First-principles data

MACE-MPA-0 (machine-learned potential) run on Ti6Al2O (P-3m1), at 3 GPa finished: volume = 14.8 Å³ per atom